crystal & symmetry & case & experiment & functional & result \\
\hline
Br6 Rb1 Sc1 V1 & No. 163 & - & - & DFT-HSE06 & sizes of the largest moments within atomic spheres (V) 2.59 μB \\
As5 Se8 & No. 216 & - & - & r2SCAN+rVV10 & density 4.99 g/cm³; energy above competing phases 92 meV/atom; cohesive energy 2.88 eV/atom; states at Fermi level 0.28 per eV per atom \\
K3CaPu2O9 & Cm & - & - & r2SCAN+U & net moment 0.1 μB/atom \\
Sc1 Te1 & No. 194 & - & - & DFT-r2SCAN & phonon-limited resistivity at 300 K 82 μΩ cm \\
Cu1 Mn1 Te4 & No. 10 & - & - & r2SCAN+rVV10 & electrons per atom (filled shells, Te 5p) 4.3; band centre from the Fermi level (filled shells, Te 5p) -3.20 eV \\
HgGa4Sb4Te & R3m & +2% uniaxial strain along [11-20] & - & DFT-HSE06 & volume 30 Å³/atom \\
LiNbO3-type MgSiO$_3$ & - & under 6 GPa & MgSiO3 (enstatite, Pbca) at ambient pressure: thermal conductivity 4.47 W/(m K) (293 K), thermal conductivity 4.5 W/(m K) (298 K, average of literature measurements, mostly 20-35 C), thermal conductivity 4.34 W/(m K) (293 K) & DFT-r2SCAN & lowest optical phonon at the zone centre (negative if imaginary) 292.8 cm⁻¹; mean lattice thermal conductivity at 300 K 25.93 W/(m K); lattice thermal conductivity across the c axis at 300 K 26.25 W/(m K); lattice thermal conductivity along the c axis at 300 K 25.29 W/(m K); mean lattice thermal conductivity at 300 K with a single isotope of each element 26.41 W/(m K) \\
Al1 Ba2 In3 Zn4 & No. 115 & - & - & DFT-r2SCAN & field gradient Vzz (Ba) 3.54 ×10²¹ V/m²; field gradient's asymmetry (Ba) 0.09; quadrupole coupling size (Ba) 20.2 MHz; highest NQR line (Ba) 10.1 MHz; field gradient Vzz (Al) -1.71 ×10²¹ V/m²; field gradient's asymmetry (Al) 0.00 \\